Computed values

At the r²SCAN level, Sr3Bi2V3O14 in #2 shows an energy above the ground-state hull of 50 meV atom⁻¹, an energy of cohesion of 5.44 eV atom⁻¹, a DOS(EF) of 0.21 per eV per atom, an unrenormalised electronic heat capacity coefficient of 10.8 mJ/(mol K²), a density ρ of 5.47 g/cc and a formation energy with SOC of -2.504 eV atom⁻¹.
At the r²SCAN level, SrVMnP2 in #119 shows an energy above the ground-state hull of 32 meV atom⁻¹, an energy of cohesion of 4.29 eV atom⁻¹, a DOS(EF) of 0.30 per eV per atom, an unrenormalised electronic heat capacity coefficient of 3.50 mJ/(mol K²) and a density ρ of 4.40 g/cc.